Calculated properties

- Au8Ba2Bi3P in No. 6: PBEsol mean distance from the P site to its 10 nearest neighbours 3.001 Å